First-principles data

Task: estimate the r²SCAN + SOC result for YSiSe3 (P21/c).
Answer: spin-splitting energy ΔE (VB) 0.00 meV, k-linear spin-splitting coefficient of the valence band 0.00 eV Å, conduction band spin-splitting energy 0.00 meV and k-linear conduction-band spin-splitting coefficient 0.00 eV Å

Task: estimate the r2SCAN result for Cu2Pd6Hf (C2/m, #12).
Answer: hafnium electric field gradient (V_zz) -8.06 ×10²¹ V/m², EFG asymmetry parameter η at the Hf site 0.18, magnitude of C_Q(Hf) 657 MHz, highest NQR transition frequency for Hf 140 MHz, copper electric field gradient (V_zz) -2.24 ×10²¹ V/m² and EFG asymmetry parameter η at the Cu site 0.48

Task: estimate the r²SCAN+U result for Cr3MnTl2F12 (R-3m, #166).
Answer: saturation magnetisation μ_0M_s 0.20 T and electron spin polarisation at ε_F 100 %

Q: What does r²SCAN + SOC give for holes in rubidium aluminium sulfate (P-3m1, #164)?
A: The thermopower at 300 K for a doping level of 1e+18 cm⁻³ is 797 μV/K, the thermopower at 300 K for a doping level of 1e+19 cm⁻³ is 599 μV/K, the thermopower at 300 K for a doping level of 1e+20 cm⁻³ is 401 μV/K and the thermopower at 300 K for a doping level of 1e+21 cm⁻³ is 203 μV/K.

Q: What does r2SCAN give for Pd6Mg5Si (Cmmm, #65)?
A: The average Bader volume per Mg atom is 5.5 Å³, the average Bader volume per Pd atom is 23.8 Å³ and the average Bader volume per Si atom is 13.4 Å³.

Q: What does HSE06 give for SbNS2Cl6 (Immm, #71)?
A: The calculated minimum vertical gap between the valence and conduction bands is 2.62 eV, the calculated electronic band gap E_g with SOC included is 2.60 eV and the calculated smallest direct gap including spin–orbit coupling (SOC) is 2.62 eV.

Q: What does r²SCAN with HSE06 band edges give for a V3Si contact to Si(111), with segregated Li (remark: this method failed its lab check)?
A: The n-type Schottky barrier height is 0.32 eV and the p-type Schottky barrier height is 0.80 eV.

Q: What does r²SCAN with HSE06 band edges give for Cl on S's site in 10H-ZnS (P63mc) (site 2b at 1/3 2/3 0.18, in the growth that favours it most) (remark: further charges may be stable)?
A: The formation energy (E_F = E_g/2) is 0.23 eV.

Q: What does r²SCAN+rVV10 give for Hf0.69Sc0.31O1.274N0.381 glass (remark: a learned potential made the glass)?
A: The harmonic specific heat at 100 K is 0.127 J/(g K), the harmonic specific heat at 150 K is 0.191 J/(g K), the harmonic specific heat at 200 K is 0.242 J/(g K), the harmonic specific heat at 250 K is 0.281 J/(g K), the harmonic specific heat at 300 K is 0.308 J/(g K) and the harmonic specific heat at 400 K is 0.344 J/(g K).

Q: What does r2SCAN give for Zn6Au5Pd (Cmmm, #65)?
A: The absorption cross section per particle volume (C_abs/V) for a small sphere immersed in water, 400 to 700 nm is 24 μm²/μm³ and the absorption cross section per particle volume (C_abs/V) for a small sphere immersed in water, 700 to 1350 nm is 0.83 μm²/μm³.

Task: estimate the PBEsol result for Zn2Ru (P4/mmm, #123).
Answer: resistivity ρ at 300 K 16.5 μΩ·cm

Task: estimate the r²SCAN+rVV10 result for MgSr2Sb2 (Cmc2_1, #36) (at 600 K).
Answer: a-axis lattice thermal conductivity 1.3 W/(m K), b-axis lattice thermal conductivity 0.82 W/(m K) and κ_L,c 1.0 W/(m K)

Q: What does PBEsol give for Al4NP3 (Cm)?
A: The cell volume per atom is 17.4 A^3/atom.

Q: What does r2SCAN give for AgKSO4 (P6_3, #173)?
A: The cell volume per atom is 16.2 A^3/atom.

Q: What does HISS give for Rh3PuB2 (P6/mmm, #191)?
A: The calculated E_gap is 0.00 eV.

Q: What does HSE06 give for copper cadmium germanium selenide (Pc, #7)?
A: The calculated E_gap is 0.91 eV.
When Cu2CdGeSe4 (stannite, I-42m) is measured, the band gap is 1.29 eV (300 K, indirect).